Calculated properties

Compound  Space group  System  Functional  Result
Eu2 Pb1 Sn1 Te4  P4/mmm  -  r²SCAN+rVV10  mean Bader atomic volume of lead 27.8 Å^3; mean Bader atomic volume of europium 21.9 Å^3; mean Bader atomic volume of tin 27.0 Å^3; mean Bader atomic volume of tellurium 43.5 Å^3
film of hexagonal C(0001) on orthorhombic P(010)  -  -  r²SCAN+rVV10  smallest cross-interface atomic separation 3.51 Å; dipole-induced potential shift at the interface -0.187 eV
Ba4 Ge1 O8 Si1  Pmn2_1  at 16 GPa  DFT-HSE06  longest Ge bond length in the first coordination shell 1.733 Å; (V − V0)/V0 -14.47 %
Cu8 S6 Si1  Pmn2_1  -  a fit to the RPA's screening (on r²SCAN's bands)  screening parameter 1.35 Å⁻¹